DFT results

PBEsol+DMFT gives a (110)-oriented film of HfIrSn (thickness ≈ 9 Å, Ru substituted for the outermost Ir) a γ of 7.203 mJ/(mol K²).

r2SCAN predicts that ZrW metallic glass (atomic ratio Zr:W = 67:33) (remark: a learned potential made the glass; some cells are partly ordered) has a phonon contribution to the entropy at 300 K of 4.71 k_B per atom and a ZPE of 24.6 meV atom⁻¹.

r2SCAN predicts that awaruite (FeNi3) has an energy above the hull (EAH) of 0.0 meV atom⁻¹, a cohesive energy of the solid of 4.79 eV atom⁻¹, a density of states at the Fermi level of 0.61 per eV per atom, a bare linear specific-heat coefficient γb of 5.72 mJ/(mol K²) and a density of 8.87 g/cm³.

r2SCAN gives Co6RhPt in P4/mmm, #123 an energy above the hull (EAH) of 25 meV atom⁻¹, a cohesive energy of the solid of 4.98 eV atom⁻¹, a density of states at the Fermi level of 0.65 per eV per atom, a bare linear specific-heat coefficient γb of 12.16 mJ/(mol K²), a density of 11.21 g/cm³ and a ΔEf with SOC of -0.039 eV atom⁻¹.

r²SCAN+U gives La3VO6 in Cmc21, #36 a lattice vibrational entropy at 50 K of 19 J/(mol K), a lattice vibrational entropy at 100 K of 67 J/(mol K), a lattice vibrational entropy at 200 K of 165 J/(mol K), a lattice vibrational entropy at 298 K of 242 J/(mol K), a lattice vibrational entropy at 600 K of 401 J/(mol K) and a lattice vibrational entropy at 1000 K of 524 J/(mol K).

r2SCAN predicts that Y6NiPd in Pmc21, #26 has an energy above the hull (EAH) of 0.0 meV atom⁻¹, a cohesive energy of the solid of 4.53 eV atom⁻¹, a density of states at the Fermi level of 0.82 per eV per atom, a bare linear specific-heat coefficient γb of 15.52 mJ/(mol K²) and a density of 5.28 g/cm³.

r2SCAN predicts that ZrRuIrZn in Pmmm, #47 has an energy above the hull (EAH) of 57 meV atom⁻¹, a cohesive energy of the solid of 5.70 eV atom⁻¹, a density of states at the Fermi level of 0.57 per eV per atom, a bare linear specific-heat coefficient γb of 5.40 mJ/(mol K²), a density of 12.17 g/cm³ and a ΔEf with SOC of -0.543 eV atom⁻¹.

r2SCAN gives HfTi2C3 in Immm an energy above the hull (EAH) of 49 meV atom⁻¹, a cohesive energy of the solid of 7.40 eV atom⁻¹, a density of states at the Fermi level of 0.13 per eV per atom, a bare linear specific-heat coefficient γb of 1.86 mJ/(mol K²), a density of 7.83 g/cm³ and a ΔEf with SOC of -0.968 eV atom⁻¹.

r2SCAN gives BaPtAuAl5 in Imm2, #44 an energy above the hull (EAH) of 0.0 meV atom⁻¹, a cohesive energy of the solid of 4.32 eV atom⁻¹, a density of states at the Fermi level of 0.26 per eV per atom, a bare linear specific-heat coefficient γb of 4.80 mJ/(mol K²), a density of 6.85 g/cm³ and a ΔEf with SOC of -0.694 eV atom⁻¹.

PBEsol+DMFT predicts that VFe3 in Pm-3n, #223 has a γ of 81.84 mJ/(mol K²).

PBEsol+DMFT predicts that Nb2SnReSe8 in Cm, #8 (uniaxially strained by +0.75% along [010]) has a γ of 13.96 mJ/(mol K²).

r2SCAN gives Y2Rh6BC in Fm-3m, #225 an energy above the hull (EAH) of 0.0 meV atom⁻¹, a cohesive energy of the solid of 6.17 eV atom⁻¹, a density of states at the Fermi level of 0.65 per eV per atom, a bare linear specific-heat coefficient γb of 15.2 mJ/(mol K²) and a density of 9.41 g/cm³.

PBEsol, harmonic, at constant volume predicts that Ba3PtSb2 in Pnma (element: Sb) has a constant-volume heat capacity at 298 K (PBEsol, harmonic approximation) of 147.6 J/(mol K).

PBEsol+DMFT gives YNbSn in P4/nmm a γ of 10.332 mJ/(mol K²).

r2SCAN predicts that BiGa2Al(BO3)4 in C2 has a constant-volume heat capacity (Cv, 50 K) of 32 J/(mol K), a constant-volume heat capacity (Cv, 100 K) of 106 J/(mol K), a constant-volume heat capacity (Cv, 200 K) of 230 J/(mol K), a constant-volume heat capacity (Cv, 298 K) of 308 J/(mol K), a constant-volume heat capacity (Cv, 600 K) of 420 J/(mol K) and a constant-volume heat capacity (Cv, 1000 K) of 466 J/(mol K).

PBEsol+DMFT gives ScFeBC in P4/nmm a γ of 21.960 mJ/(mol K²).

r2SCAN gives Y4PdSn8 in Pmm2, #25 an energy above the hull (EAH) of 26 meV atom⁻¹, a cohesive energy of the solid of 4.24 eV atom⁻¹, a density of states at the Fermi level of 0.33 per eV per atom, a bare linear specific-heat coefficient γb of 10.1 mJ/(mol K²), a density of 7.04 g/cm³ and a ΔEf with SOC of -0.648 eV atom⁻¹.

r2SCAN gives CsHg2(NO3)2 in P-1, #2 an energy above the hull (EAH) of 76 meV atom⁻¹, a cohesive energy of the solid of 3.18 eV atom⁻¹, a density of states at the Fermi level of 0.04 per eV per atom, a bare linear specific-heat coefficient γb of 1.0 mJ/(mol K²), a density of 4.87 g/cm³ and a ΔEf with SOC of -0.603 eV atom⁻¹.

PBEsol+DMFT predicts that V5ReFe4 in P4/mmm has a γ of 73.38 mJ/(mol K²).

PBEsol+DMFT predicts that Co2Zn2Ge in P-3m1, #164 has a γ of 8.090 mJ/(mol K²).

r2SCAN gives Ca2LaAlO in P4/mmm an energy above the hull (EAH) of 37 meV atom⁻¹, a cohesive energy of the solid of 4.35 eV atom⁻¹, a density of states at the Fermi level of 0.15 per eV per atom, a bare linear specific-heat coefficient γb of 1.80 mJ/(mol K²) and a density of 3.69 g/cm³.

r²SCAN+rVV10 gives a-Hf21.3Si7.3Zr4.7O66.7 (remark: a learned potential made the glass) a phonon contribution to the entropy at 300 K of 2.27 k_B per atom and a ZPE of 75.5 meV atom⁻¹.

PET-OMat, harmonic, at constant volume, on a structure that the potential relaxed and DFT didn't gives IrMoO5 in P-1 a MLIP harmonic CV(298 K) of 128.1 J/(mol K).

r2SCAN predicts that TiMnRhPt in F-43m, #216 has an energy above the hull (EAH) of 57 meV atom⁻¹, a cohesive energy of the solid of 5.52 eV atom⁻¹, a density of states at the Fermi level of 0.71 per eV per atom, a bare linear specific-heat coefficient γb of 6.68 mJ/(mol K²), a density of 11.19 g/cm³ and a ΔEf with SOC of -0.757 eV atom⁻¹.

PBEsol+DMFT gives YRhAuIn in Pmmm, #47 a γ of 4.528 mJ/(mol K²).

r2SCAN gives CaLa5In6 in Cmmm, #65 an energy above the hull (EAH) of 14 meV atom⁻¹, a cohesive energy of the solid of 3.64 eV atom⁻¹, a density of states at the Fermi level of 0.52 per eV per atom, a bare linear specific-heat coefficient γb of 14.6 mJ/(mol K²) and a density of 6.44 g/cm³.

r²SCAN+rVV10 gives RhGeSe4 in C2/m, #12 an energy above the hull (EAH) of 42 meV atom⁻¹, a cohesive energy of the solid of 3.82 eV atom⁻¹, a density of states at the Fermi level of 0.44 per eV per atom, a bare linear specific-heat coefficient γb of 6.30 mJ/(mol K²) and a density of 6.62 g/cm³.

r2SCAN gives Ba2Ir2Zn in Immm, #71 an energy above the hull (EAH) of 83 meV atom⁻¹, a cohesive energy of the solid of 4.22 eV atom⁻¹, a density of states at the Fermi level of 0.41 per eV per atom, a bare linear specific-heat coefficient γb of 4.85 mJ/(mol K²), a density of 9.62 g/cm³ and a ΔEf with SOC of -0.258 eV atom⁻¹.

r²SCAN+rVV10 gives ordered LaSb0.25As0.75 in Pmmm, #47 an energy above the hull (EAH) of 25 meV atom⁻¹, a cohesive energy of the solid of 5.34 eV atom⁻¹, a density of states at the Fermi level of 0.04 per eV per atom, a bare linear specific-heat coefficient γb of 0.18 mJ/(mol K²), a density of 6.08 g/cm³ and a ΔEf with SOC of -1.735 eV atom⁻¹.

r2SCAN gives Mn3Fe9Co in P1 an energy above the hull (EAH) of 103 meV atom⁻¹, a cohesive energy of the solid of 4.29 eV atom⁻¹, a density of states at the Fermi level of 0.64 per eV per atom, a bare linear specific-heat coefficient γb of 19.5 mJ/(mol K²) and a density of 7.70 g/cm³.

r²SCAN+rVV10 gives a-Zn23.2Ga21.4O55.4 (remark: a learned potential made the glass) a phonon contribution to the entropy at 300 K of 2.61 k_B per atom and a ZPE of 64.6 meV atom⁻¹.

r²SCAN+rVV10 predicts that Ca2RhBi2 in C2/m, #12 has an energy above the hull (EAH) of 71 meV atom⁻¹, a cohesive energy of the solid of 3.80 eV atom⁻¹, a density of states at the Fermi level of 0.58 per eV per atom, a bare linear specific-heat coefficient γb of 6.80 mJ/(mol K²), a density of 7.51 g/cm³ and a ΔEf with SOC of -0.699 eV atom⁻¹.